First-principles data

At the r2SCAN level, tetragonal CaCo2As2 [No. 139] shows a G of 58 GPa and an elastic modulus (E) of 144 GPa.
According to PBE, a (10-14)-oriented surface of rhombohedral KTiO2 [No. 166] has a surface energy γ of 0.22 J m-2.
According to r2SCAN, tetragonal Ir2ReO6 [No. 136] has a degree of spin polarisation of a current flowing in the best direction of 0.0 %, a largest altermagnetic band splitting of 0.00 eV and an average AM spin splitting of 0.000 eV.
At the r2SCAN level, rhombohedral Pb2LuTaO6 [No. 146] shows a calculated energy band gap of 3.46 eV.
At the PBE level, hexagonal Ta5Si3N [No. 193] shows a crystal density of 12.73 g/cc, a formation energy with respect to competing phases of 32 meV atom⁻¹, an atomization energy per atom of 7.31 eV/atom and a total DOS at the Fermi energy of 0.36 per eV per atom.
At the PET-OMat-S (machine-learned potential) level, a Ce-on-La substitution in A-type La2O3 (1 in 12) shows a substitutional energy of 0.16 eV.
According to a test of r²SCAN+U's magnetic order (no splitting calculated), tetragonal CrVO4 [No. 109] has a mean AM spin splitting at the HSE06 level of 0.000 eV.
According to r2SCAN, Mn2Pt [Pnma] has a crystal density of 11.37 g/cc, a formation energy with respect to competing phases of 19 meV atom⁻¹, an atomization energy per atom of 4.59 eV/atom and a total DOS at the Fermi energy of 0.37 per eV per atom.
At the rev-vdW-DF2 level, orthorhombic Pb2MgSe3 [No. 44] shows a crystal density of 7.00 g/cc and a formation energy with respect to competing phases of 43 meV atom⁻¹.
At the r2SCAN level, tetragonal V5Si3 shows a crystal density of 5.48 g/cc, a formation energy with respect to competing phases of -74 meV atom⁻¹, an atomization energy per atom of 5.29 eV/atom and a total DOS at the Fermi energy of 0.58 per eV per atom. Experimentally, V5Si3 (I4/mcm) has a density of 5.36 g/cm³ (tetragonal).
According to PBE hop and exchange barriers with kinetic Monte Carlo, Au/Pd(100) (ε = −2%, T = 380 K, F = 0.2 ML/s) has an atoms entering the seed layer via the exchange mechanism of 0.0 %.
According to PBEsol, monoclinic BaMoF5 [No. 15] has a crystal density of 4.11 g/cc.